AgAu (space group P-6m2) was studied in r²SCAN, where its cell volume equals 34.80 Å³, its number of formula units Z equals 1 and its volume per atom equals 17.40 Å³.
trigonal Zr4Si2CN (space group P-3m1, no. 164) was studied in optB86b-vdW, where its cell volume V equals 125.8 Å³, its number of formula units Z equals 1 and its volume per atom equals 15.72 Å³.
L12 Pd3Pt (space group Pm-3m, no. 221) was studied in r²SCAN, where its unit-cell volume equals 60.08 Å³ and its number of formula units Z equals 1.
Within PET-OMat-S (machine-learned potential), orthorhombic RuPd7Pt (space group Imm2, no. 44) is found to have a volume of the unit cell of 272.6 Å³ and a number of atoms in the cell of 18.
trigonal CaTc2O8 (space group P-3m1, no. 164) was studied in r²SCAN, where its cell volume V (11 atoms) equals 200.5 Å³ and its volume per atom equals 18.23 Å³.
LiTl2 (space group I4/mmm) was studied in r²SCAN, where its unit cell volume (6 atoms) equals 145.0 Å³.
C17H16N2O4S (space group P-1) was studied in r2SCAN+rVV10, where its volume of the conventional unit cell (80 atoms) equals 743.2 Å³.
orthorhombic TbAsTe (space group Pnma, no. 62) was studied in r²SCAN, where its unit-cell volume (Z = 4) equals 307.9 Å³.
Within r2SCAN+rVV10, hexagonal GaB4N4 (space group P-6m2, no. 187) is found to have a unit cell volume of 296.7 Å³ and a number of formula units Z of 3.
orthorhombic BaCdSe2 (space group Pnma, no. 62) was studied in HSEsol, where its volume of the unit cell (Z = 4) equals 465.3 Å³.
Within PBE, Pb2SSe (space group P-4m2) is found to have a cell volume (4 atoms) of 155.2 Å³.
Li2MoO3(TeO3) (space group P21/c) was studied in HSE06, where its unit cell volume (Z = 4) equals 491.2 Å³ and its volume per atom equals 12.28 Å³.
Within r²SCAN, hexagonal PdS (space group P63/mmc, no. 194) is found to have a unit cell volume of 65.01 Å³ and a number of atoms in the cell of 4.
Within PBEsol, Ti2In (space group I4/mmm) is found to have a volume of the conventional unit cell of 107.5 Å³, a number of formula units Z of 2 and a volume per atom of 17.91 Å³.
orthorhombic FeAlB (space group Pmma, no. 51) was studied in r²SCAN, where its volume of the conventional unit cell (Z = 6) equals 174.6 Å³ and its volume per atom equals 9.700 Å³.
cubic AgNi2Sn (space group F-43m, no. 216) was studied in PBE, where its cell volume V equals 242.0 Å³, its number of atoms in the cell equals 16 and its volume per atom equals 15.12 Å³.
monoclinic CaScInTeSe6 (space group C2, no. 5) was studied in r²SCAN, where its unit cell volume (20 atoms) equals 561.0 Å³ and its volume per atom equals 28.05 Å³.
Pb2CGe (space group R3m) was studied in PBE+D3, where its cell volume (hexagonal axes) equals 307.9 Å³ and its number of atoms in the cell equals 12.
trigonal ZrPt2S2Se4 (space group P3m1, no. 156) was studied in vdW-DF2, where its unit cell volume equals 223.2 Å³ and its number of formula units Z equals 1.
monoclinic Cr2F5 (space group C2/c, no. 15) was studied in r²SCAN, where its conventional cell volume (Z = 4) equals 356.4 Å³.
Within r²SCAN, Y2C3N6 (space group C2/m) is found to have a conventional cell volume (22 atoms) of 280.4 Å³.
Within MACE-MPA-0 (machine-learned potential), tetragonal Ag2Au2SnSb (space group P4mm, no. 99) is found to have a unit cell volume (6 atoms) of 127.4 Å³.
Within r2SCAN+rVV10, trigonal KInBiH (space group P3m1, no. 156) is found to have a unit cell volume of 113.3 Å³ and a number of atoms in the cell of 4.
monoclinic FeMn2Ni (space group P2/m, no. 10) was studied in SevenNet-l3i5 (machine-learned potential), where its unit-cell volume (Z = 1) equals 42.89 Å³ and its volume per atom equals 10.72 Å³.
Within AM05, stishovite (SiO2) (space group P42/mnm) is found to have a volume of the unit cell of 47.40 Å³, a number of formula units Z of 2 and a volume per atom of 7.900 Å³.
Within PBEsol+D3(BJ), triclinic ZnGa2STe3 (space group P1, no. 1) is found to have a unit-cell volume of 182.0 Å³ and a number of atoms in the cell of 7.
Within PBEsol, rhombohedral Zr5N4 (space group R-3m, no. 166) is found to have a unit cell volume (hexagonal axes, 27 atoms) of 354.1 Å³.
Na4AlTiGe2O8(PO4) (space group Cc) was studied in r²SCAN, where its unit cell volume (84 atoms) equals 1005 Å³.
orthorhombic La2AuAs (space group Cmcm, no. 63) was studied in r2SCAN+rVV10, where its cell volume (16 atoms) equals 457.3 Å³ and its volume per atom equals 28.58 Å³.
orthorhombic ordered Ba2Sb0.5P0.5 (space group Cmcm, no. 63) was studied in r²SCAN, where its unit-cell volume equals 956.6 Å³ and its number of atoms in the cell equals 24.
Within PET-OMat-S (machine-learned potential), rock salt ZrC (space group Fm-3m, no. 225) is found to have a unit cell volume (8 atoms) of 104.5 Å³ and a volume per atom of 13.06 Å³.
tetragonal Hf4FeSi (space group P4/mcc, no. 124) was studied in r2SCAN+rVV10, where its unit cell volume equals 220.0 Å³ and its number of atoms in the cell equals 12.